Computed values

r²SCAN with HSE06 band edges gives N on O's site in Lu2Si2O7 in C2/m (site 2c at 0 0 0.5, in the growth that favours it most) a formation energy with Fermi level at valence band top (charge 0) of 2.21 eV and a formation energy with Fermi level at valence band top (charge -1) of 5.09 eV.